r2SCAN predicts that HfNbPt4 intermetallic [#12] has a unit cell volume of 200.3 Å³ and a number of atoms in the cell of 12.
MACE-MPA-0+D3(BJ) (machine-learned potential) predicts that Ba3Sr2CdO6 [C2] has a unit cell volume (Z = 2) of 449.0 Å³.
TM predicts that magnesium cadmium sulfide (MgCd2S3) [#119] has a volume of the unit cell of 290.2 Å³ and a number of atoms in the cell of 12.
r2SCAN predicts that Y5AgBi3 intermetallic [#193] has a cell volume of 491.9 Å³ and a number of formula units Z of 2.
PBEsol gives full-Heusler MnCo2Si a unit-cell volume of 171.9 Å³ and a number of formula units Z of 4.
PBE predicts that tetragonal BaTiO3 [P4mm] has a conventional cell volume of 67.20 Å³ and a number of formula units Z of 1.
PBEsol predicts that Sr3Al2Sn2 intermetallic [#71] has a cell volume V (14 atoms) of 431.6 Å³ and a volume per atom of 30.83 Å³.
r2SCAN+D4 predicts that bismuth triiodide [#62] has a volume of the conventional unit cell of 708.0 Å³, a number of formula units Z of 4 and a volume per atom of 44.25 Å³.